Formula  Space group  System  Functional  Remark  Result
Ti2AsN  R3m  -  r2SCAN  -  elastic constant C11 333 GPa; elastic constant C12 95.7 GPa; elastic constant C13 125 GPa; elastic constant C33 374 GPa; elastic constant C44 148 GPa; elastic constant C14 -0.2 GPa
ZnCd3O4  Pmn21  point defect F_O, site 2a at 0 0.83 0.14  r2SCAN with HSE06 band edges  Its formation energy is below zero at every Fermi level, so either the crystal takes up this defect in bulk, or a competing phase that would limit it isn't listed  (+1/0) charge transition level above the VBM 1.29 eV; (+1/0) charge transition level below the CBM 0.01 eV
Np3KO9  Pm  -  r2SCAN shifted to the HSE06 gap  -  long-wavelength refractive index 2.08; electronic dielectric constant 4.34; n at 589 nm 2.18; double refraction at long wavelengths 0.123; Δn(589 nm) 0.146; E_onset (direct absorption, α = 1/μm) 2.71 eV
Zr7Sr2O16  R-3  -  r2SCAN  -  effective mass of holes in the a–b plane 2.6 m_e; hole mass parallel to the c-axis 37 m_e
Sr10O25P6  P3  -  r2SCAN  -  electron occupation of the 3p subshell per phosphorus atom 1.0; occupied P 3p band center relative to the valence band maximum -6.10 eV; electron occupation of the 2p subshell per oxygen atom 5.1; occupied O 2p band center relative to the valence band maximum -3.68 eV
GeTe0.25Se0.75  Pnma  random solid solution  r2SCAN+rVV10  -  mean atomic volume 25 A^3/atom
CrSeBr  Pmmn  -  HSE06  -  theoretical Eg (monolayer) 1.19 eV
PdRh4Mg5  P4/mmm  -  r2SCAN  -  mean Bader basin volume V_Bader of Mg 5.2 Å³; mean Bader basin volume V_Bader of Rh 24.6 Å³; mean Bader basin volume V_Bader of Pd 24.7 Å³
CoOs2F12  P-1  -  HSE06  -  largest unsigned sphere-projected magnetic moment among cobalt sites 2.65 μB; largest unsigned sphere-projected magnetic moment among osmium sites 1.38 μB; largest unsigned sphere-projected magnetic moment among fluorine sites 0.16 μB
rock salt ScP  -  -  PBEsol  -  mean density of states in a window of roughly ±0.4 eV centred on EF 0.142 states/eV per atom; Voigt–Reuss–Hill shear modulus 66.40 GPa; aggregate Young's modulus Y (VRH) 164.4 GPa; stiffness matrix element C11 239.9 GPa; stiffness matrix element C12 36.87 GPa; stiffness matrix element C44 49.66 GPa
Ca2ZnAsN  P21/m  (100) surface, ending in CaN over Ca, from the bulk band edges  HSE06  -  valence band maximum below the vacuum level 2.6 eV
NpTl3Br7  Cm  -  r2SCAN+rVV10 shifted to the HSE06 gap  -  theoretical onset–gap separation (E_onset − E_gap) 0.09 eV; E_onset (direct absorption, α = 10/μm) 3.17 eV; direct absorption coefficient at 589 nm 2.6 per μm; ideal solar cell efficiency η (thickness L = 0.5 μm, direct absorption) 20.8 %
Rh2RuTe6  C2/m  -  r2SCAN+rVV10  -  mean atomic volume 23 A^3/atom
AlInP2  P-4m2  point defect V_P  HSE06  -  zero-phonon line for hole capture in charge state 0 1.54 eV; Franck–Condon shift for hole capture at charge 0 0.37 eV; average phonon energy for hole capture in charge state 0 26 meV; lower limit on the Huang–Rhys factor for hole capture by a center of charge 0 14.1; classical activation barrier to radiationless hole capture at a centre of charge 0 0.92 eV; free-to-bound emission peak (radiative hole capture, initial q = 0) 1.17 eV
WCoLa3O6S3  P63/m  -  HSE06  -  electronic dielectric constant 6.07; optical index n 2.46; birefringence magnitude 0.262; normal-incidence reflectance below the band gap 0.179; electronic contribution to the polarizability 31.7 Å³ per formula unit
SnZrSe2S2  P-4  at 3 GPa  r2SCAN  -  length of lattice vector a 5.459 angstrom; c-axis length 10.85 angstrom; density 4.439 g/cm3; average nearest-neighbor distance 2.453 angstrom; minimum first-shell coordination distance d_min of Se 2.527 angstrom; maximum first-shell bond length around selenium 2.528 angstrom
Cd2Au2YMg  P-3m1  +1.5% biaxial strain in the (0001) plane, other dimensions held  PET-MAD-S 1.6 (machine-learned potential)  -  min. optical phonon freq. at Γ (imag. as negative) 40.37 cm⁻¹
Rh2VTi3  Cmmm  -  r2SCAN  -  worst-axis resistivity scaling figure of merit ρ0 × λ 37.9 ×10⁻¹⁶ Ω m²
Au2CuBa2  C2/m  -  r2SCAN  -  density of states at the Fermi energy including spin-orbit interaction 0.55 per eV per atom
Hf3Ba2S8  C2/m  at 600 K  r2SCAN+rVV10  -  cubic-to-harmonic force ratio in percent at classical thermal displacements 26; percentage of the inverse lifetime of heat-carrying phonons due to four-phonon collisions 11; coherences' conductivity κC as a percentage of total lattice thermal conductivity 15
In(SeO3)(OH)  P-1  H vacancy, site 2i at 0.16 0.24 0.39, in the growth that favours it most  r2SCAN with HSE06 band edges  -  ΔEf(q = +3) with the Fermi energy at the VBM 1.13 eV; ΔEf(q = +2) with the Fermi energy at the VBM 0.35 eV; ΔEf(q = +1) with the Fermi energy at the VBM 0.77 eV; ΔEf(q = 0) with the Fermi energy at the VBM 1.89 eV; ΔEf(q = -1) with the Fermi energy at the VBM 3.88 eV
orthorhombic YCuS2 (001) grown on cubic Ge (111), lattice match 2  -  -  r2SCAN+rVV10 with HSE06 band edges  -  valence-band edge of YCuS2 above that of Ge -1.90 eV; conduction-band edge of YCuS2 above that of Ge 0.0807 eV
Co2NbGe2  I4/mmm  -  PBEsol  -  mean atomic volume 14 A^3/atom
Ga2PtY5  Pbam  -  r2SCAN  -  CIELAB lightness 78; a* value 0.00; b* value 7; C* 7
chalcopyrite AlAgTe2  -  -  r2SCAN+rVV10 and r2SCAN  signs depend on the cell's orientation  piezoelectric coefficient e14 0.13 C m⁻²; piezoelectric coefficient e36 0.01 C m⁻²
PaCeBa2P4  P2/m  -  r2SCAN+rVV10  -  worst-axis resistivity scaling figure of merit ρ0 × λ 123 ×10⁻¹⁶ Ω m²; spin polarization of the current -17 %
KBaYWO6  F-43m  -  PBEsol  -  average electronic part of the relative permittivity 4.728; long-wavelength index of refraction (isotropic average) 2.175; optical birefringence (extraordinary minus ordinary) 0.000
TiAg2F6  P42/mnm  p-type carriers  HSE06+SOC  The holes are so heavy that they may hop rather than move in bands, which the calculation assumes  thermopower at 300 K for a doping level of 1e+18 cm⁻³ 801 μV K⁻¹; thermopower at 300 K for a doping level of 1e+19 cm⁻³ 603 μV K⁻¹; thermopower at 300 K for a doping level of 1e+20 cm⁻³ 404 μV K⁻¹; thermopower at 300 K for a doping level of 1e+21 cm⁻³ 208 μV K⁻¹
K3AlO3  C2/m  -  r2SCAN  -  αe 3.26; electron polaron binding energy Ep 143 meV; m*_pol (electron) 0.93 m_e; effective LO phonon energy ħω_LO 42 meV
Hg2Ag4Si2Te5Se3  P1  -  LDA  -  conduction-band effective mass 0.10 m_e
CeMgGa  P-62m  -  r2SCAN  -  electric field gradient (EFG) Vzz at magnesium nuclei -0.44 ×10²¹ V/m²; quadrupole asymmetry parameter for magnesium 0.39; absolute value of eQV_zz/h at the magnesium nucleus 2.12 MHz; Mg NQR frequency ν_NQR (highest line) 0.618 MHz
NiCrO3  P-1  -  r2SCAN+U  -  elastic constant C44 102 GPa; elastic constant C55 97.7 GPa; elastic constant C66 110 GPa; elastic constant C14 4.4 GPa; elastic constant C15 3.4 GPa; elastic constant C16 -12.5 GPa